DFT results

Formula  Symmetry  Case  experiment  Theory  Result
Cu2HgSnS4  No. 121  under uniaxial strain of +2% in the [110] direction, other dimensions fixed  -  r2SCAN  frequency of the lowest Γ-point optical mode (negative values denote imaginary frequencies) 44.11 cm⁻¹
Mg2SiO4  No. 164  -  Mg2SiO4 (olivine, Pnma): density 3.22 g/cm³  HSE06  unit cell dimension a 5.941 Å; cell length c 4.775 Å; density 3.201 g/cc; mean nearest-neighbour (NN) spacing 1.767 Å; min. Si–1NN distance 1.614 Å; largest Si–ligand distance in the first coordination shell 1.653 Å
Mn2Ni9Te  No. 123  -  -  r2SCAN  shortest Mn–Ni bond length 2.49 Å; distance between nearest nickel atoms 2.50 Å; shortest Ni–Te bond length 2.55 Å
K2CuNbS4(011) slab  No. 70  outermost layer K, subsurface S  -  r2SCAN+rVV10  surface formation energy 0.25 J/m²
ZnMo2O7  No. 4  hole transport  -  r2SCAN+SOC  S (300 K, doping 1e+18 cm⁻³) 716 μV K⁻¹; S (300 K, doping 1e+19 cm⁻³) 518 μV K⁻¹; S (300 K, doping 1e+20 cm⁻³) 323 μV K⁻¹; S (300 K, doping 1e+21 cm⁻³) 150 μV K⁻¹
Rb2KTlF6  C2/m  -  -  r2SCAN  effective electron mass in the b direction 0.88 m₀; electron mass 17° off the a-axis 0.90 m₀; conduction-band effective mass at 17° from the normal to the (001) plane 0.91 m₀
ordered Hf0.75Zr0.25O2  No. 121  -  -  r2SCAN  VRH shear modulus G 67.13 GPa; Young's modulus (Voigt–Reuss–Hill average) 181.3 GPa; highest phonon frequency at q = 0 for the cell used in the calculation 726.5 cm⁻¹; excess enthalpy over a mechanical mixture of P42/nmc HfO2 and P42/nmc ZrO2 0.843 meV per atom; VRH Poisson's ratio 0.350
CsTl2TaSe4  No. 121  -  -  PBEsol  me* 1.10 m₀
TiPd4In3  No. 123  -  -  r2SCAN  average Bader charge of Ti 1.51 e; average Bader charge of Pd -0.78 e; average Bader charge of In 0.54 e
Na5Ti2Si2O9(PO4)  No. 2  -  Na5Ti2Si2O9(PO4) (lomonosovite, P1): density 3.15 g/cm³  r2SCAN  E_above_hull 0.0 meV per atom; atomisation energy per atom 5.59 eV atom⁻¹; density 3.11 g/cc
ScV15O24  P1  -  -  r2SCAN+U  net magnetic moment μ 0.00 μB/atom
SrW2O6  No. 12  -  -  HSE06  frequency of the lowest Γ-point optical mode (negative values denote imaginary frequencies) 109.8 cm⁻¹